DFT results

crystal  space group  case  functional  remark  result
ZrHfAg  P4/nmm, #129  in the ZrTaAg lattice  rev-vdW-DF2  -  density of electronic states g(E) within roughly 0.2 eV on either side of the Fermi level 1.223 states/eV per atom
Mo2IrRh  P4/mmm  +2.4% biaxial strain in the (001) plane  AM05  -  density of electronic states g(E) within roughly 0.2 eV on either side of the Fermi level 0.520 states/eV per atom; average Fermi velocity 6.786 10⁵ m/s; strain-induced change in total energy 26.62 meV atom⁻¹; mean in-plane stress (negative in compression) 12.55 GPa
ordered Ga₀.₂₅In₀.₇₅As  P-3m1, #164  applied [1-100]–[0001] shear of +4.5%  DFT (r2SCAN)  doubtful  density of electronic states g(E) within roughly 0.2 eV on either side of the Fermi level 0.372 states/eV per atom
TaIrGe  P-6m2  on the lattice of HfIrGe  optB88-vdW  -  density of electronic states g(E) within roughly 0.2 eV on either side of the Fermi level 0.278 states/eV per atom; average Fermi velocity 3.906 10⁵ m/s
Ir₄Zn₅  -  (110)-oriented slab, ~11 Å thick ({100} of the parent cubic lattice), outermost Zn replaced by Li  DFT-PBEsol  -  density of electronic states g(E) within roughly 0.2 eV on either side of the Fermi level 1.042 states/eV per atom
HfMoV₄  F-43m, #216  -  WC  -  density of electronic states g(E) within roughly 0.2 eV on either side of the Fermi level 1.580 states/eV per atom
ZrPd6In  P4/mmm  -  hybrid DFT (HSE06)  -  density of electronic states g(E) within roughly 0.2 eV on either side of the Fermi level 0.162 states/eV per atom
CaBi  P6₃/mmc, #194  +1.6% equibiaxial strain in (0001)  DFT-PBEsol  -  density of electronic states g(E) within roughly 0.2 eV on either side of the Fermi level 0.343 states/eV per atom; average Fermi velocity 7.524 10⁵ m/s; mean in-plane stress (negative in compression) 1.250 GPa
Ti2CSi  P63/mmc  +1.5% biaxial strain in the (0001) plane, other dimensions held  DFT (r2SCAN)  -  density of electronic states g(E) within roughly 0.2 eV on either side of the Fermi level 0.387 states/eV per atom; strain-induced change in total energy 7.107 meV atom⁻¹; mean in-plane stress (negative in compression) 5.620 GPa
Ni₂CuAl₄  Amm2, #38  -  r²SCAN+rVV10  -  density of electronic states g(E) within roughly 0.2 eV on either side of the Fermi level 0.335 states/eV per atom
Ti₂Rh₃  I4/mmm, #139  (001) surface plane, d_slab = 14.9 Å  DFT-PBEsol  -  density of electronic states g(E) within roughly 0.2 eV on either side of the Fermi level 0.664 states/eV per atom
CaLaAuCd  F-43m  on the lattice of CaLaAuZn  SCAN+rVV10  -  density of electronic states g(E) within roughly 0.2 eV on either side of the Fermi level 0.608 states/eV per atom; average Fermi velocity 4.876 10⁵ m/s
Ti₅C₄O  R-3m, #166  -  r²SCAN+D3(BJ)  -  density of electronic states g(E) within roughly 0.2 eV on either side of the Fermi level 0.387 states/eV per atom
Ba₂Ag₄InSi₃  P-4m2, #115  -  DFT (r2SCAN)  -  density of electronic states g(E) within roughly 0.2 eV on either side of the Fermi level 0.462 states/eV per atom
Ca5PdCd4  P4/mmm  -  DFT (LDA)  doubtful: the k-mesh, or the interpolation on it, may be too coarse  density of electronic states g(E) within roughly 0.2 eV on either side of the Fermi level 0.661 states/eV per atom
LaCuO3  R-3c  +1.2% uniaxial strain along [11-20]  OFR2  -  density of electronic states g(E) within roughly 0.2 eV on either side of the Fermi level 0.269 states/eV per atom
UPtSn  P-62m, #189  -  DFT-PBEsol  -  density of electronic states g(E) within roughly 0.2 eV on either side of the Fermi level 2.411 states/eV per atom; spin polarisation near the Fermi level 72.35 %; maximum local spin moment 2.200 μ_B
MnCo₄  I4/m, #87  -  DFT (LDA)  -  density of electronic states g(E) within roughly 0.2 eV on either side of the Fermi level 1.964 states/eV per atom; spin polarisation near the Fermi level -0.11 %; maximum local spin moment 2.178 μ_B
YPdP  P6₃/mmc, #194  +3% equibiaxial strain in (0001)  DFT-PBEsol  doubtful: the average over energy may be far from the value at the Fermi level itself, and can even change the other way  density of electronic states g(E) within roughly 0.2 eV on either side of the Fermi level 0.368 states/eV per atom
In₃As₂Sb  P-3m1, #164  uniaxial strain ε = -1.2% along [0001]  r²SCAN+D3(BJ)  -  density of electronic states g(E) within roughly 0.2 eV on either side of the Fermi level 0.442 states/eV per atom
Ta₄FeRh  P4/mcc, #124  (101) surface plane, d_slab = 7.8 Å  hybrid DFT (HSE06)  -  density of electronic states g(E) within roughly 0.2 eV on either side of the Fermi level 0.715 states/eV per atom
CaScZn4  F-43m  on the lattice of CaYZn4  hybrid DFT (HSE06)  -  density of electronic states g(E) within roughly 0.2 eV on either side of the Fermi level 0.371 states/eV per atom
L21 Ni₂CuSn  -  uniaxial ε_[001] = +1.5%, ε⊥ = 0  DFT (r2SCAN)  -  density of electronic states g(E) within roughly 0.2 eV on either side of the Fermi level 0.530 states/eV per atom; average Fermi velocity 6.365 10⁵ m/s; strain-induced change in total energy 1.447 meV atom⁻¹; σ_uniaxial (tensile > 0) 2.463 GPa
YTaAs  I4/mmm, #139  +2.25% equibiaxial strain in (001)  r²SCAN+SOC  -  density of electronic states g(E) within roughly 0.2 eV on either side of the Fermi level 0.598 states/eV per atom; strain-induced change in total energy 16.53 meV atom⁻¹; mean in-plane stress (negative in compression) 5.471 GPa